Simulation summary

compound, symmetry, functional, result
thallium bismuth disulfide (TlBiS2), "R-3m, #166", DFT-r2SCAN, unit cell volume (hexagonal axes) 327.2 Å³; number of formula units Z 3
KAuO, "I4/mmm, #139", HISS, unit cell volume (Z = 8) 525.5 Å³
Cu4Sn2S5, "R-3m, #166", DFT-r2SCAN, "unit-cell volume (hexagonal axes, 33 atoms) 622.7 Å³"
lithium fluoride (LiF), "Fm-3m, #225", RPBE, cell volume V (Z = 4) 73.02 Å³; volume per atom 9.127 Å³
tin(IV) oxide (SnO2), "P3_121, #152", SevenNet-0 (machine-learned potential), unit-cell volume 158.9 Å³; number of atoms in the cell 9
zinc tin antimonide (ZnSnSb2), "Cm, #8", MACE-MPA-0 (machine-learned potential), cell volume V 257.8 Å³; number of atoms in the cell 8; volume per atom 32.22 Å³
Sr2Au5Sn2, "C2/m, #12", DFT-r2SCAN, unit cell volume (Z = 2) 457.2 Å³; volume per atom 25.40 Å³
Fe5SnAl4, P4/mmm, SevenNet-l3i5 (machine-learned potential), unit cell volume (Z = 1) 126.9 Å³
Sn9Si7, P3m1, DFT-PBEsol, unit-cell volume 441.9 Å³; number of formula units Z 1
Al2PAs, "P3m1, #156", DFT-PBE, unit-cell volume 88.83 Å³; number of atoms in the cell 4
Zr5Ru, P4/mmm, DFT-r2SCAN, volume of the conventional unit cell 127.5 Å³; number of atoms in the cell 6
Zr3TiO8, "P-43m, #215", r²SCAN+rVV10, unit cell volume 130.3 Å³; number of formula units Z 1; volume per atom 10.86 Å³